Q: What does r2SCAN meta-GGA give for MgHfIr2 in Fm-3m?
A: The M_tot is 0.00 μB per formula unit.

Task: estimate the r2SCAN+rVV10 result for Mg2CdZnSe4 in I-42m.
Answer: M_tot 0.00 μB per formula unit

Q: What does revTPSS give for CoPt3 in Pm-3m?
A: The M_tot is 2.82 μB per formula unit.

Q: What does r2SCAN meta-GGA give for MnMoN2 in P6_3/mmc?
A: The M_tot is 0.00 μB per formula unit.

Q: What does r2SCAN meta-GGA give for HfW4C5 in P6_3/mmc?
A: The M_tot is 0.00 μB per formula unit.

Task: estimate the r2SCAN meta-GGA result for cubic HgF2.
Answer: M_tot 0.00 μB per formula unit

Q: What does GGA-PBE give for CsFe2O3Cl in R3m?
A: The M_tot is 0.00 μB per formula unit.

Task: estimate the r2SCAN+U result for CdNi2F7 in C2/c.
Answer: M_tot 0.00 μB per formula unit